First-principles data

crystal & symmetry & case & method & remark & total magnetization for charge state q = -3 [μB] \\
\hline
alpha-Al2O3 & R-3c & Cl on O's site next to Zr on Al's site & HSE & some electrons of Cl_O–Zr_Al(-3) may be the host's own & 1 \\